Calculated properties

PBEsol predicts that a Nb$_\text{W}$ center in a sheet of WSeTe (1 in 12) (remark: doubtful) has a work function of 4.99 eV. PBEsol gives the (11-20) surface of AgInSn (P3m1) (8.7 Å film) a work function of 4.20 eV. AM05 predicts that the (100) face of PtPdGe$_2$ (Pmn2$_1$, #31) (7.3 Å film) has a work function of 4.46 eV. PBEsol predicts that the (11$\bar{2}$0) face of HfZrSe$_4$ (R$\bar{3}$m, #166) (5.0 Å film) (remark: doubtful) has a work function of 4.84 eV. PBE predicts that the (001) face of alpha-thorium disilicide has a work function of 4.37 eV. PBEsol predicts that the (11$\bar{2}$0) face of CoRhAl (P3m1, #156) (5.4 Å film) has a work function of 4.53 eV. PBE gives a 2D sheet of carbon (-1.5% biaxial strain in its plane) (remark: doubtful) a work function of 4.22 eV. r2SCAN+rVV10 gives the (001) surface of Li4Sc5Po6Te4 (C2/m) a work function of 3.75 eV. r2SCAN+rVV10 gives the (310) face of La$_4$Lu (I4/m, #87) a work function of 2.88 eV. r2SCAN predicts that the (211) surface of LaS (Pm-3m) has a work function of 2.57 eV. In experiments on LaS (phase not stated), the work function is 4.15 eV (1700 K, thermionic emission). r2SCAN gives the (331) surface of rock-salt VH (Fm-3m) a work function of 4.13 eV. PBE predicts that the (110) face of WMoSi$_4$ (P4/mmm, #123) (9.0 Å film) has a work function of 4.27 eV. r2SCAN+rVV10 gives the (001) surface of PtGeAs (Pbca) a work function of 4.50 eV. PBEsol predicts that the (010) surface of C54 TiSi2 (Fddd) (12.3 Å film) has a work function of 4.64 eV. Experiment gives TiSi2 (Fddd) a work function of 4 eV. r2SCAN+rVV10 predicts that the (110) face of PaTe (Pm$\bar{3}$m, #221) has a work function of 2.99 eV. PBE+D3(BJ) gives the (001) surface of AgO (P21/c) (8.1 Å film) a work function of 5.97 eV. revPBE gives the (001) face of NaCl-type tin monophosphide (16.8 Å film) a work function of 4.22 eV. r2SCAN+rVV10 predicts that the (110) face of PdBi$_2$ (Fm$\bar{3}$m, #225) has a work function of 4.23 eV. r2SCAN+rVV10 gives the (001) face of BaRhSi (P4/nmm, #129) a work function of 2.50 eV. PBE gives the (100) face of niobium arsenide (I4$_1$md, #109) (8.6 Å film) a work function of 4.58 eV. PBE gives the (001) face of BaCaBi (I4/mmm, #139) a work function of 1.90 eV. r2SCAN predicts that the (001) face of rock-salt zirconium nitride (Fm$\bar{3}$m, #225) (13.8 Å film) has a work function of 2.21 eV. In experiments on ZrN (Fm-3m), the work function is 3.9 eV. PBE predicts that the (10$\bar{1}$0) face of Hf$_3$CN$_2$ (P$\bar{3}$m1, #164) (11.2 Å film) has a work function of 3.79 eV. r2SCAN gives the (20-3) surface of Ba5Pd3H2 (C2/m) a work function of 2.16 eV.